At the DFT-r2SCAN level, CaSc2Se3 (space group Immm) shows a reflectance (450 nm) of 12 %, a reflectance (550 nm) of 7 %, a reflectance (633 nm) of 24 % and a reflectance (650 nm) of 29 %. According to DFT-r2SCAN, Sc3ZrO (space group P4/mmm) has a reflectance (450 nm) of 48 %, a reflectance (550 nm) of 47 %, a reflectance (633 nm) of 52 % and a reflectance (650 nm) of 53 %. According to DFT-r2SCAN, Ca2AuGa7 (space group P4mm) has a reflectance (450 nm) of 62 %, a reflectance (550 nm) of 60 %, a reflectance (633 nm) of 62 % and a reflectance (650 nm) of 63 %. According to DFT-r2SCAN, ZrPt5Zn4 (space group P4/mmm) has a reflectance (450 nm) of 49 %, a reflectance (550 nm) of 58 %, a reflectance (633 nm) of 63 % and a reflectance (650 nm) of 63 %. At the DFT-r2SCAN level, Pd9ZnSb2 (space group P4/mmm) shows a reflectance (450 nm) of 65 %, a reflectance (550 nm) of 65 %, a reflectance (633 nm) of 64 % and a reflectance (650 nm) of 64 %. According to DFT-r2SCAN, Ti2Ni3Zn (space group P4/mmm) has a reflectance (450 nm) of 50 %, a reflectance (550 nm) of 46 %, a reflectance (633 nm) of 42 % and a reflectance (650 nm) of 43 %. According to DFT-r2SCAN, InGa8Al2 (space group C2/m) has a reflectance (450 nm) of 81 %, a reflectance (550 nm) of 80 %, a reflectance (633 nm) of 79 % and a reflectance (650 nm) of 79 %. According to DFT-r2SCAN, ZrNi3 (space group R-3m) has a reflectance (450 nm) of 63 %, a reflectance (550 nm) of 62 %, a reflectance (633 nm) of 59 % and a reflectance (650 nm) of 60 %. According to DFT-r2SCAN, CaNi3ZnAl (space group P2/m) has a reflectance (450 nm) of 54 %, a reflectance (550 nm) of 59 %, a reflectance (633 nm) of 58 % and a reflectance (650 nm) of 58 %. According to DFT-r2SCAN, Rh2ZnB (space group R3m) has a reflectance (450 nm) of 45 %, a reflectance (550 nm) of 46 %, a reflectance (633 nm) of 46 % and a reflectance (650 nm) of 47 %. At the DFT-r2SCAN level, TaVAl2 (space group I4/mmm) shows a reflectance (450 nm) of 48 %, a reflectance (550 nm) of 51 %, a reflectance (633 nm) of 60 % and a reflectance (650 nm) of 61 %. According to DFT-r2SCAN, YMg2Pt2 (space group I4/mmm) has a reflectance (450 nm) of 50 %, a reflectance (550 nm) of 52 %, a reflectance (633 nm) of 62 % and a reflectance (650 nm) of 61 %. At the DFT-r2SCAN level, IrGa2 (space group Cmcm) shows a reflectance (450 nm) of 44 %, a reflectance (550 nm) of 43 %, a reflectance (633 nm) of 43 % and a reflectance (650 nm) of 43 %. At the DFT-r2SCAN level, Ca2PdZn3 (space group R-3m) shows a reflectance (450 nm) of 62 %, a reflectance (550 nm) of 73 %, a reflectance (633 nm) of 74 % and a reflectance (650 nm) of 74 %. At the DFT-r2SCAN level, Nb5Zn (space group Cmmm) shows a reflectance (450 nm) of 54 %, a reflectance (550 nm) of 62 %, a reflectance (633 nm) of 66 % and a reflectance (650 nm) of 66 %. According to DFT-r2SCAN, HfNbSi2P2 (space group P4mm) has a reflectance (450 nm) of 51 %, a reflectance (550 nm) of 46 %, a reflectance (633 nm) of 43 % and a reflectance (650 nm) of 42 %. According to DFT-r2SCAN, PrNiC2 (space group Amm2) has a reflectance (450 nm) of 37 %, a reflectance (550 nm) of 36 %, a reflectance (633 nm) of 39 % and a reflectance (650 nm) of 40 %. According to DFT-r2SCAN, Hf2GaAl6 (space group C2/m) has a reflectance (450 nm) of 62 %, a reflectance (550 nm) of 62 %, a reflectance (633 nm) of 61 % and a reflectance (650 nm) of 61 %. According to DFT-r2SCAN, Sc4Rh3Ir (space group I4/mmm) has a reflectance (450 nm) of 29 %, a reflectance (550 nm) of 48 %, a reflectance (633 nm) of 62 % and a reflectance (650 nm) of 63 %. At the DFT-r2SCAN level, Sr2RhGa7 (space group P-4m2) shows a reflectance (450 nm) of 55 %, a reflectance (550 nm) of 61 %, a reflectance (633 nm) of 58 % and a reflectance (650 nm) of 57 %. According to r²SCAN+rVV10, LaIrSb (space group I4_1md) has a reflectance (450 nm) of 40 %, a reflectance (550 nm) of 47 %, a reflectance (633 nm) of 51 % and a reflectance (650 nm) of 51 %. According to DFT-r2SCAN, CuAl7 (space group Fm-3m) has a reflectance (450 nm) of 85 %, a reflectance (550 nm) of 84 %, a reflectance (633 nm) of 82 % and a reflectance (650 nm) of 82 %. According to DFT-r2SCAN, BaAgGa2 (space group R-3m) has a reflectance (450 nm) of 40 %, a reflectance (550 nm) of 43 %, a reflectance (633 nm) of 48 % and a reflectance (650 nm) of 48 %. At the DFT-r2SCAN level, W2SiP (space group P4mm) shows a reflectance (450 nm) of 51 %, a reflectance (550 nm) of 49 %, a reflectance (633 nm) of 45 % and a reflectance (650 nm) of 44 %.